First-principles data

P-3m1 Pd<sub>3</sub>P<sub>2</sub>S<sub>8</sub> (0001) on a P6<sub>3</sub>/mmc MoTe<sub>2</sub> (0001) substrate by r2SCAN+rVV10 → work of separation 0.111 J/m², shortest distance across 3.66 Å, interface dipole 0.120 eV